Calculations on monoclinic HfN₄Zr₄ (C2/m) with DFT-r2SCAN yield a total magnetic moment per formula unit of 0.00 μB.
With DFT-r2SCAN, we obtain for CsMgScF6 (F-43m) a net magnetic moment of 0.00 μB/formula unit.
Calculations on monoclinic MoO₅Pa (C2/c) with DFT-r2SCAN yield a net moment of 0.00 μB per formula unit.
With DFT-r2SCAN, we obtain for Zr2TiZnC (P4/mmm) a total magnetic moment of 0.00 μB per formula unit.
Calculations on orthorhombic AlMnY (Imma) with DFT-r2SCAN yield a net moment of 0.00 μB/formula unit.
Calculations on orthorhombic In₆Ni₃Te (Fmm2) with DFT-r2SCAN yield a total spin moment of 0.00 μB per formula unit.
Calculations on tetragonal CdNa₂Se₄Sn (I4̄) with r2SCAN+rVV10 yield a total spin moment per formula unit of 0.00 μB.
Calculations on rhombohedral Sc₄SiTe₃ (R3̄m) with DFT-r2SCAN yield a net magnetic moment per formula unit of 0.00 μB.